Simulation summary

Q: What does HSE give for monoclinic LiHg2Br5 (space group Cm)?
A: The calculated least direct gap is 3.20 eV.

Task: estimate the r²SCAN result for tetragonal Rb3ZnH5 (space group I4/mcm).
Answer: density 3.05 g/cm³, energy above competing phases 0 meV/atom and cohesive energy 2.02 eV/atom